Simulation summary

BiMnRb [P4/nmm] | r2SCAN+rVV10 | average electron effective mass: 0.15 m0